DFT results

Calculations on Sr₄O₃F₂ (space group C2/m) with SevenNet-l3i5+D3(BJ) (machine-learned potential) yield a unit cell volume of 342.0 Å³ and a number of formula units Z of 2.
With r2SCAN meta-GGA, we obtain for Ni₅Ag₃In₄ (space group P3m1) a cell volume V of 185.4 Å³ and a number of formula units Z of 1.